First-principles data

Sr2MgTeO6 (C2/m)
functional: r²SCAN
unit cell volume: 497.6 Å³
number of formula units Z: 4

SnO2 (tin(IV) oxide) (No. 15)
functional: GGA-PBEsol
unit cell volume (Z = 8): 383.6 Å³
volume per atom: 15.98 Å³

Zr4C3 (No. 12)
functional: GGA-PBEsol
unit cell volume (Z = 2): 204.3 Å³
volume per atom: 14.59 Å³

NiCu2Al4 (No. 139)
functional: GGA-PBEsol
unit cell volume (Z = 2): 192.7 Å³
volume per atom: 13.76 Å³

MgV2O4 (No. 1)
functional: r2SCAN+U
unit cell volume (Z = 6): 449.0 Å³

Rb2K3TcO6 (No. 12)
functional: r²SCAN
unit cell volume (24 atoms): 412.1 Å³

Zr6NiIn2 (No. 189)
functional: PET-OMat-S (machine-learned potential)
unit cell volume: 194.2 Å³
number of formula units Z: 1

MgY2Rh2 (Immm)
functional: GGA-PBEsol
unit cell volume: 202.7 Å³
number of atoms in the cell: 10

Al7N2P3As2 (No. 160)
functional: PET-OMAD-S (machine-learned potential)
unit cell volume (hexagonal axes): 755.4 Å³
number of atoms in the cell: 42
volume per atom: 17.98 Å³

Mg2La3In (Cmmm)
functional: GGA-PBEsol
unit cell volume (Z = 2): 356.4 Å³

Ta8Cu (No. 139)
functional: HSE03
unit cell volume: 315.5 Å³
number of atoms in the cell: 18
volume per atom: 17.53 Å³

CaAu2Ge2 (I4/mmm)
functional: r2SCAN+SOC
unit cell volume (10 atoms): 203.2 Å³